hexagonal GeSe by DFT (LDA) → unit cell volume 179.4 Å³, number of formula units Z 4
6H-SiC by PET-OMat-S (machine-learned potential) → unit cell volume (Z = 6) 125.8 Å³, volume per atom 10.49 Å³
GaCrSnO6 (P42nm) by r²SCAN+U → unit-cell volume (Z = 2) 187.6 Å³
orthorhombic Y5Sb4S (Immm, orthorhombic) by r²SCAN+rVV10 → conventional cell volume (20 atoms) 557.2 Å³, volume per atom 27.86 Å³
tetragonal Sr-Mg-Sn compound SrMg2Sn2 (P4/nmm, tetragonal) by DFT-PBEsol → cell volume V (Z = 2) 273.2 Å³, volume per atom 27.32 Å³
RhAs3 (Im-3) by MS2 → unit-cell volume (Z = 8) 600.6 Å³
monoclinic protactinium molybdenum silicide Pa2Mo3Si4 (P2_1/c, monoclinic) by DFT (r2SCAN) → unit cell volume 305.3 Å³, number of atoms in the cell 18, volume per atom 16.96 Å³
PtAuIn4 (P4/mmm) by DFT (r2SCAN) → unit cell volume (6 atoms) 136.1 Å³